We ran DFT-r2SCAN on AgAlAu$_5$ [No. 123] and found that its energy above hull is 2 meV/atom, its cohesive energy is 3.54 eV/atom, its states at Fermi level is 0.26 per eV per atom, its unenhanced Sommerfeld coefficient is 4.34 mJ/(mol K²), its density is 14.87 g/cm³ and its formation energy with spin-orbit coupling is -0.174 eV/atom. We ran DFT-r2SCAN on IrMgTb$_4$ [No. 216] (remark: 4f levels left out) and found that its energy above hull is 0.0 meV/atom, its states at Fermi level is 0.77 per eV per atom, its unenhanced Sommerfeld coefficient is 10.92 mJ/(mol K²), its density is 8.73 g/cm³ and its formation energy with spin-orbit coupling is -0.485 eV/atom. When AlBiCdSe [No. 160] is calculated with DFT-r2SCAN, the lowest optical phonon at the zone centre (negative if imaginary) is 37.00 cm⁻¹, the mean linear thermal expansion coefficient at 300 K is 6.840 10⁻⁶/K, the thermal expansion coefficient across the c axis at 300 K is 7.264 10⁻⁶/K, the thermal expansion coefficient along the c axis at 300 K is 5.991 10⁻⁶/K, the mean Grüneisen parameter at 300 K is 0.747 and the heat capacity at constant pressure at 300 K is 94.64 J/(mol K). We ran r²SCAN+rVV10 on PbSnTe$_2$ [No. 160] and found that its vibrational entropy (50 K) is 49.6 J/(mol K), its vibrational entropy (100 K) is 104.4 J/(mol K), its vibrational entropy (200 K) is 169.2 J/(mol K), its vibrational entropy (298 K) is 208.4 J/(mol K), its vibrational entropy (600 K) is 277.6 J/(mol K) and its vibrational entropy (1000 K) is 328.4 J/(mol K). When CrMn2Fe5 [I4/mmm] is calculated with DFT-r2SCAN, the energy above hull is 163 meV/atom, the cohesive energy is 4.00 eV/atom, the states at Fermi level is 0.78 per eV per atom, the unenhanced Sommerfeld coefficient is 14.72 mJ/(mol K²) and the density is 7.43 g/cm³. When Cr$_4$TaW [No. 216] is calculated with DFT-r2SCAN, the energy above hull is 207 meV/atom, the cohesive energy is 4.81 eV/atom, the states at Fermi level is 1.28 per eV per atom, the unenhanced Sommerfeld coefficient is 18.12 mJ/(mol K²), the density is 11.94 g/cm³ and the formation energy with spin-orbit coupling is 0.167 eV/atom. We ran DFT-r2SCAN on RhZn2 [Cmcm] and found that its energy above hull is 0.0 meV/atom, its cohesive energy is 3.22 eV/atom, its states at Fermi level is 0.21 per eV per atom, its unenhanced Sommerfeld coefficient is 1.50 mJ/(mol K²) and its density is 9.63 g/cm³. We ran DFT-r2SCAN on AuGaY [No. 187] and found that its energy above hull is 15 meV/atom, its cohesive energy is 4.37 eV/atom, its states at Fermi level is 0.30 per eV per atom, its unenhanced Sommerfeld coefficient is 2.13 mJ/(mol K²), its density is 9.49 g/cm³ and its formation energy with spin-orbit coupling is -0.931 eV/atom. We ran DFT-r2SCAN on SrNi2Ge [R-3m] and found that its energy above hull is 1 meV/atom, its cohesive energy is 4.16 eV/atom, its states at Fermi level is 0.55 per eV per atom, its unenhanced Sommerfeld coefficient is 5.24 mJ/(mol K²) and its density is 6.06 g/cm³. When Cu2CrTe4 [I-42m] is calculated with r²SCAN+rVV10, the energy above hull is 193 meV/atom, the cohesive energy is 3.18 eV/atom, the states at Fermi level is 0.40 per eV per atom, the unenhanced Sommerfeld coefficient is 6.58 mJ/(mol K²), the density is 6.21 g/cm³ and the formation energy with spin-orbit coupling is -0.032 eV/atom. We ran PBEsol+DMFT on MgMo$_2$O$_4$ [No. 227] (at 3 gigapascals) and found that its electronic heat capacity coefficient γ is 4.305 mJ/(mol K²). When BiInMnO$_6$ [No. 163] is calculated with r²SCAN+U, the isochoric heat capacity (50 K) is 24.3 J/(mol K), the isochoric heat capacity (100 K) is 63.9 J/(mol K), the isochoric heat capacity (200 K) is 130.5 J/(mol K), the isochoric heat capacity (298 K) is 169.2 J/(mol K), the isochoric heat capacity (600 K) is 207.9 J/(mol K) and the isochoric heat capacity (1000 K) is 217.8 J/(mol K). We ran r²SCAN+rVV10 on Br$_2$Cl$_4$PtTl$_2$ [No. 139] and found that its vibrational entropy (50 K) is 99.9 J/(mol K), its vibrational entropy (100 K) is 195.3 J/(mol K), its vibrational entropy (200 K) is 324.0 J/(mol K), its vibrational entropy (298 K) is 406.8 J/(mol K), its vibrational entropy (600 K) is 559.8 J/(mol K) and its vibrational entropy (1000 K) is 673.2 J/(mol K). We ran PBEsol+DMFT on a (110) slab of Ni$_4$Pd [No. 87] (thickness t = 8.0 Å) and found that its electronic heat capacity coefficient γ is 129.75 mJ/(mol K²). We ran PBEsol+DMFT on a (100) slab of SbSiTi [No. 129] (thickness t = 5.4 Å) and found that its electronic heat capacity coefficient γ is 6.057 mJ/(mol K²). We ran DFT-r2SCAN on Al$_2$FeSSe$_3$ [No. 1] and found that its vibrational entropy (50 K) is 25.2 J/(mol K), its vibrational entropy (100 K) is 72.8 J/(mol K), its vibrational entropy (200 K) is 154.7 J/(mol K), its vibrational entropy (298 K) is 214.2 J/(mol K), its vibrational entropy (600 K) is 329.0 J/(mol K) and its vibrational entropy (1000 K) is 416.5 J/(mol K). When Ni3Ga [I4/mmm] is calculated with PBEsol+DMFT, the electronic heat capacity coefficient γ is 14.924 mJ/(mol K²). In the lab, Ni3Ga (Cu3Au type, Pm-3m) shows a Sommerfeld coefficient of 24 mJ/(mol K²). We ran DFT-r2SCAN on InLa$_{12}$Sn$_3$ [No. 123] and found that its energy above hull is 0.0 meV/atom, its cohesive energy is 4.22 eV/atom, its states at Fermi level is 1.16 per eV per atom, its unenhanced Sommerfeld coefficient is 43.7 mJ/(mol K²), its density is 6.86 g/cm³ and its formation energy with spin-orbit coupling is -0.514 eV/atom. We ran DFT-r2SCAN on Cu$_3$O$_{12}$Pt$_4$ [No. 204] and found that its energy above hull is 66 meV/atom, its cohesive energy is 4.18 eV/atom, its states at Fermi level is 0.31 per eV per atom, its unenhanced Sommerfeld coefficient is 14.1 mJ/(mol K²), its density is 9.47 g/cm³ and its formation energy with spin-orbit coupling is -0.598 eV/atom. We ran DFT-r2SCAN on MgPd5Zn2 [I4/mmm] and found that its energy above hull is 0.0 meV/atom, its cohesive energy is 3.72 eV/atom, its states at Fermi level is 0.17 per eV per atom, its unenhanced Sommerfeld coefficient is 3.20 mJ/(mol K²) and its density is 9.78 g/cm³. When As$_2$CaCo$_4$ [No. 136] is calculated with PBEsol+DMFT, the electronic heat capacity coefficient γ is 38.766 mJ/(mol K²). When Rb4Pa3PuSe8 [R-3m] is calculated with r²SCAN+rVV10, the energy above hull is 18 meV/atom, the cohesive energy is 4.70 eV/atom, the states at Fermi level is 0.42 per eV per atom, the unenhanced Sommerfeld coefficient is 15.8 mJ/(mol K²), the density is 6.41 g/cm³ and the formation energy with spin-orbit coupling is -1.594 eV/atom. We ran DFT-r2SCAN on SrBr$_2$·H$_2$O [No. 62] and found that its vibrational entropy (50 K) is 30.0 J/(mol K), its vibrational entropy (100 K) is 74.4 J/(mol K), its vibrational entropy (200 K) is 138.6 J/(mol K), its vibrational entropy (298 K) is 181.8 J/(mol K), its vibrational entropy (600 K) is 264.6 J/(mol K) and its vibrational entropy (1000 K) is 330.0 J/(mol K). In experiments on it, the standard entropy is 180 J/(mol K) for SrBr2(H2O)1 (298 K). When I$_3$La$_4$Sn$_2$ [No. 164] is calculated with r²SCAN+rVV10, the energy above hull is 15 meV/atom, the cohesive energy is 4.45 eV/atom, the states at Fermi level is 0.33 per eV per atom, the unenhanced Sommerfeld coefficient is 7.02 mJ/(mol K²), the density is 5.70 g/cm³ and the formation energy with spin-orbit coupling is -1.312 eV/atom. We ran PBEsol+DMFT on Al$_5$Co$_2$Ni$_2$Pt [No. 8] and found that its electronic heat capacity coefficient γ is 23.44 mJ/(mol K²). We ran DFT-r2SCAN on Y3Ag2In [P4/mmm] and found that its energy above hull is 11 meV/atom, its cohesive energy is 3.84 eV/atom, its states at Fermi level is 0.70 per eV per atom, its unenhanced Sommerfeld coefficient is 9.84 mJ/(mol K²) and its density is 6.68 g/cm³. We ran PBEsol+DMFT on a (0001) slab of As$_3$BaMn$_3$ [No. 176] (thickness t = 8.2 Å) and found that its electronic heat capacity coefficient γ is 50.953 mJ/(mol K²). We ran PBEsol+DMFT on CoNiP$_2$Sr [No. 22] (I$\bar{4}$m2-type ordering) and found that its electronic heat capacity coefficient γ is 12.115 mJ/(mol K²). When CHf$_3$N$_2$Ti$_3$ [No. 157] is calculated with PBEsol+DMFT, the electronic heat capacity coefficient γ is 27.441 mJ/(mol K²). We ran PET-OMat, harmonic, on a structure that the potential relaxed and DFT didn't on MnO$_7$SeW [No. 14] and found that its ratio of the lowest phonon gap's upper edge to its lower (1 if there is no gap) by a learned potential is 1.03, its zero-point energy by a learned potential is 70.6 meV per atom and its vibrational entropy at 298 K by a learned potential is 185 J/(mol K). When HgIn$_3$Na$_2$ [No. 25] is calculated with DFT-r2SCAN, the energy above hull is 11 meV/atom, the cohesive energy is 1.87 eV/atom, the states at Fermi level is 0.32 per eV per atom, the unenhanced Sommerfeld coefficient is 4.56 mJ/(mol K²), the density is 6.43 g/cm³ and the formation energy with spin-orbit coupling is -0.255 eV/atom. We ran r²SCAN+rVV10 on Sn5Se6 [C2/m] and found that its isochoric heat capacity (50 K) is 154 J/(mol K), its isochoric heat capacity (100 K) is 232 J/(mol K), its isochoric heat capacity (200 K) is 263 J/(mol K), its isochoric heat capacity (298 K) is 270 J/(mol K), its isochoric heat capacity (600 K) is 273 J/(mol K) and its isochoric heat capacity (1000 K) is 274 J/(mol K).